First-principles data

crystal  space group  method  piezoelectric stress coefficient e33 maximized over crystal orientation [C m⁻²]  largest longitudinal piezoelectric charge coefficient [pC/N]  maximum shear piezoelectric charge constant [pC/N]  magnitude of the hydrostatic piezoelectric strain constant [pC/N]  max. longitudinal piezo voltage constant g [mV m/N]  maximum piezoelectric coupling k² for the thickness mode [%]
rhombohedral zinc gallium aluminum selenide (Zn3GaAlSe6)  R3  r²SCAN  0.11  1.8  3.1  1.6  22.3  0.2
WMoS4  P-6m2  r²SCAN+rVV10 and r²SCAN  0.09  0.5  1.0  0.0  3.8  0.0
monoclinic Na2O4SiZn  Pc  r²SCAN  0.86  12.3  19.7  2.1  170  9.1
trigonal Ba3N4O9Si6  P3  r²SCAN  0.23  2.2  4.3  1.3  29.8  0.6
Na2CoGeO4  Pc  r²SCAN+U and HSE06  0.93  18.1  26.7  4.3  224  12.8
rhombohedral indium tin sulfide (In4SnS8)  R3m  r²SCAN  0.20  2.9  4.5  0.5  24.5  0.3
orthorhombic sodium platinum selenide (Na2PtSe2)  Cmc2_1  r²SCAN  0.14  3.1  3.1  3.0  29.5  0.4
triclinic As2O13V4  P1  r²SCAN and HSE06  0.68  4.5  8.7  2.8  33.8  2.0